DFT results

We ran r2SCAN meta-GGA on NiBi2SrSe5 (#11) and found that its cell volume V is 2039 Å³ and its number of atoms in the cell is 72.